Within PBEsol+DMFT, Mn₅Sn₆ (Immm) (on the lattice of Mn5Ga6) is found to have an electronic heat capacity coefficient γ of 90.93 mJ/(mol K²).
Within PBEsol+DMFT, Sc₂TiGeN (P4/mmm) is found to have an electronic heat capacity coefficient γ of 16.655 mJ/(mol K²).
W₆CoPtNi₄ (Amm2) (on the lattice of Fe6CoPtNi4) was studied in PBEsol+DMFT, where its electronic heat capacity coefficient γ equals 19.46 mJ/(mol K²).
Within PBEsol+DMFT, B2 TaRu (Pm-3m) (at 3 GPa) is found to have an electronic heat capacity coefficient γ of 9.546 mJ/(mol K²).
The (110) surface of V2Fe3Al (P4/mmm) (8.0 Å film) was studied in PBEsol+DMFT, where its electronic heat capacity coefficient γ equals 17.130 mJ/(mol K²).
Within PBEsol+DMFT, Rh2Ni7 (Fmmm) is found to have an electronic heat capacity coefficient γ of 108.63 mJ/(mol K²).
Nb₄Sn₃ (I4/mmm) was studied in PBEsol+DMFT, where its electronic heat capacity coefficient γ equals 17.542 mJ/(mol K²).
VTa₃CN₃ (P3m1) was studied in PBEsol+DMFT, where its electronic heat capacity coefficient γ equals 8.160 mJ/(mol K²).
HfMn₂As₂ (I4/mmm) (+0.5% biaxial strain in the (110) plane) was studied in PBEsol+DMFT, where its electronic heat capacity coefficient γ equals 14.185 mJ/(mol K²).
Within PBEsol+DMFT, TiRhNi2 (I4/mmm) (on the lattice of TiRhCu2) is found to have an electronic heat capacity coefficient γ of 35.008 mJ/(mol K²).
Within PBEsol+DMFT, fluorite-type iron disilicide(110) (FeSi2) (9.4 Å film) is found to have an electronic heat capacity coefficient γ of 6.504 mJ/(mol K²).
Within PBEsol+DMFT, Mg₃Sc₂Ru (P4/mmm) is found to have an electronic heat capacity coefficient γ of 6.624 mJ/(mol K²).
Within PBEsol+DMFT, a (111) film of Hf₂Co₆B (about 9 Å thick (on the ordered crystal's own axes)) is found to have an electronic heat capacity coefficient γ of 34.020 mJ/(mol K²).
Within PBEsol+DMFT, WMoAl2 (Pmmm) is found to have an electronic heat capacity coefficient γ of 6.196 mJ/(mol K²).
Within PBEsol+DMFT, Ni8CuAg5 (Amm2) is found to have an electronic heat capacity coefficient γ of 153.6 mJ/(mol K²).
Y₂RhSi₂ (P4/mbm) was studied in PBEsol+DMFT, where its electronic heat capacity coefficient γ equals 6.115 mJ/(mol K²).
VTaCS₂ (P3m1) was studied in PBEsol+DMFT, where its electronic heat capacity coefficient γ equals 3.320 mJ/(mol K²).
Al₄CoNi (P2/m) was studied in PBEsol+DMFT, where its electronic heat capacity coefficient γ equals 4.308 mJ/(mol K²).
Nb₃MnFe₂ (P4/mmm) was studied in PBEsol+DMFT, where its electronic heat capacity coefficient γ equals 46.062 mJ/(mol K²).
Within PBEsol+DMFT, Y₂CuO₄ (I4/mmm) is found to have an electronic heat capacity coefficient γ of 3.612 mJ/(mol K²).
Within PBEsol+DMFT, Ti6O (P-31m) (-3.6% biaxial strain in the (11-20) plane) is found to have an electronic heat capacity coefficient γ of 16.870 mJ/(mol K²).
Within PBEsol+DMFT, FeRh₂Te₄ (P-1) is found to have an electronic heat capacity coefficient γ of 32.634 mJ/(mol K²).
Within PBEsol+DMFT, Cu8Co (I4/mmm) (on the lattice of Cu8Al) is found to have an electronic heat capacity coefficient γ of 55.665 mJ/(mol K²).
Within PBEsol+DMFT, NiAl4Pb (P4/mmm) is found to have an electronic heat capacity coefficient γ of 5.508 mJ/(mol K²).
Within PBEsol+DMFT, FeMn₆Pd (Pmm2) is found to have an electronic heat capacity coefficient γ of 41.864 mJ/(mol K²).
Fe₂YO (Imma) was studied in PBEsol+DMFT (remark: doubtful: the result may have an error that comes from the set-up or the analysis), where its electronic heat capacity coefficient γ equals 53.24 mJ/(mol K²).
Zr₂PdAuGa₂ (P-6m2) (1 + 1 superlattice) was studied in PBEsol+DMFT, where its electronic heat capacity coefficient γ equals 8.274 mJ/(mol K²).
Within PBEsol+DMFT, Co₂Ni₃Pd₃ (P2/m) (-1% uniaxial strain along [010]) is found to have an electronic heat capacity coefficient γ of 174.72 mJ/(mol K²).
Within PBEsol+DMFT, V₆O (P-31m) (on the lattice of Fe6O) is found to have an electronic heat capacity coefficient γ of 31.171 mJ/(mol K²).
TiVFeCo(110) (F-43m) (4.1 Å film) was studied in PBEsol+DMFT, where its electronic heat capacity coefficient γ equals 18.000 mJ/(mol K²).
Within PBEsol+DMFT, cupric sulfide (CuS) (P6₃mc) is found to have an electronic heat capacity coefficient γ of 3.406 mJ/(mol K²).
Within PBEsol+DMFT, CoNi5Cu4 (P4/mmm) (-2.4% uniaxial strain along [100]) is found to have an electronic heat capacity coefficient γ of 81.18 mJ/(mol K²).